Simulation summary

At the r2SCAN meta-GGA level, HfMoC2 (R3m) shows a principal component of the electric field gradient at the hafnium site of -5.32 ×10²¹ V/m², an asymmetry parameter of the electric field gradient at Hf of 0.00, a magnitude of the Hf quadrupole coupling constant of 433 MHz, a frequency of the uppermost Hf NQR line of 92.9 MHz, a principal component of the electric field gradient at the molybdenum site of -9.33 ×10²¹ V/m² and an asymmetry parameter of the electric field gradient at Mo of 0.00. According to r²SCAN+U, Ni3TiO5 (P-3) has a V/N of 9.9 Å³/atom. According to PBE0, rocksalt MnO has an a-axis lattice constant of 4.429 angstrom. As measured, it has a = 4.436 Å (NaCl type (B1), 299 K). At the HSE06 hybrid DFT level, SrInAgSSe2 (Cmcm) shows a calculated energy band gap of 0.94 eV. According to r2SCAN meta-GGA, TbIrGe (Pnma) (remark: metallic, and in good metals electrons carry most of the heat) has a K/G of 2.13, a longitudinal sound velocity of 4.34 km/s, a speed of sound (transverse waves) of 2.33 km/s, an average sound velocity of 2.60 km/s, a Debye temperature (ΘD) of 292 K and an amorphous limit of the lattice thermal conductivity of 0.71 W m-1 K-1. At the r2SCAN meta-GGA level, Pd3AgTe (P21/m) shows an optical reflectivity R at 450 nm of 48 %, an optical reflectivity R at 550 nm of 55 %, an optical reflectivity R at 633 nm of 58 % and an optical reflectivity R at 650 nm of 58 %. At the DFT (PBEsol) level, RbZnSbI6 (P312) (remark: doubtful) shows a conduction-band effective mass of 1.38 m0. At the r²SCAN+U+rVV10 shifted to the HSE06 gap level, VMoO5 (P4/n) shows an ordinary index no at 589 nm (E ⊥ c) of 2.27 and an index of refraction along c at a wavelength of 589 nm of 2.33. At the DFT (PBEsol) level, Hf15Ge16Sb (Cm) shows a net magnetization of 0.00 μB/atom. At the HSE06 hybrid DFT level, a Cr substitutional on C (Cr_C) in 4H-SiC (on the 2a site, fractional coordinates 0, 0, 0.19) (remark: further charges may be stable) shows a (0/-) thermodynamic transition level below the conduction band edge of 0.23 eV. Measurements on SiC (4H, P63mc) find a defect level below the conduction band of 0.74 eV (for Cr, acceptor, Cr3 centre, DLTS and radiotracer). According to DFT (PBEsol), Cd3HgMn2Te6 (P3m1) (fixed Cd3HgZn2Te6 cell) (remark: without LO-TO splitting) has a highest Γ-point phonon frequency of 204 cm^-1. At the HSE06 hybrid DFT level, a vacant Ga site (Va_Ga) in Cu2GaAlSe2S2 (C2) shows a (0/-) thermodynamic transition level above the valence band edge of 0.11 eV and a (0/-) thermodynamic transition level below the conduction band edge of 2.06 eV.